Calculated properties

When Al substituting for Ga in YCoGa (P31m) (1 in 9) is calculated with HSE (remark: doubtful: the cells may differ in a second way, such as a distortion that only some of them made, so their differences needn't come from the stated change), the density of states within about 0.4 eV of the Fermi level is 0.477 states/eV per atom.
When InAlWS6 (P-31c) is calculated with LDA, the density of states within about 0.4 eV of the Fermi level is 0.336 states/eV per atom.